First-principles data

TaNb$_{3}$C$_{2}$N$_{2}$ (space group P3m1, trigonal); BEEF-vdW; ΔH$_{f}$ -0.67 eV per atom
RhTe6I3 (space group R-3c), O on I's site; r2SCAN+rVV10 with HSE06 band edges (remark: further charges may be stable); acceptor ionization energy (0/-) 0.39 eV; trap depth E$_{c}$ − E$_{t}$ (0/-) 1.04 eV
Cu2HgO4 (space group I41/a), at 600 K; r2SCAN; lattice thermal conductivity κ$_{L}$ 2.8 W/m·K; isotopically pure κ$_{ph}$ 2.8 W/m·K; lattice thermal conductivity including grain-boundary scattering (100 nm grains) 2.3 W/m·K; phononic thermal diffusivity 0.81 mm²/s; volumetric heat capacity at constant volume 3.47 MJ/(m³ K); heat-capacity-weighted mean anharmonic linewidth relative to frequency (%) 3.9
NaSrCO$_{3}$F (space group P$\bar{6}$m2, hexagonal); PBEsol; effective mass of electrons 0.67 m_e